* Tl2Cd3Cl8 (thallium cadmium chloride) (C2/m, monoclinic): r2SCAN+rVV10 volume 29.2 Å³/atom